* Mg6Bi2AsN (Fm-3m): HSE06+SOC undoped Seebeck coefficient at 300 K in the density-of-states scattering model -618 μV K⁻¹, undoped Seebeck coefficient at 600 K in the density-of-states scattering model -290 μV K⁻¹, undoped Seebeck coefficient at 900 K in the density-of-states scattering model -189 μV K⁻¹
* Cs2KIn3F12 (R-3m): r2SCAN abs(CQ) for K 4.39 MHz, frequency of the uppermost K NQR line 2.19 MHz, Vzz at the In nucleus -13.0 ×10²¹ V/m², η of the EFG at In 0.20, abs(CQ) for In 243 MHz, frequency of the uppermost In NQR line 40.4 MHz
* Ca2ThS4 (Cmmm): HLE17 calculated band gap Eg 2.83 eV
* BaPdGe2 (Pmmn): r2SCAN modulus of rigidity (G) 21 GPa, elastic modulus 56 GPa
* InGaMo2O8 (P-3m1): r²SCAN+U in-plane electron effective mass m*ab 2.4 m₀, electron m* (∥ c) 5.3 m₀
* CeRh2Ge2 (I4/mmm): r2SCAN average Bader volume of Ce 20.3 Å^3, average Bader volume of Rh 18.6 Å^3, average Bader volume of Ge 16.8 Å^3
* SrLa2CuO5 (P4/mmm): r2SCAN E_f -2.82 eV atom⁻¹
* TaNb3S6 (P6322): r2SCAN cohesive energy with SOC 5.69 eV atom⁻¹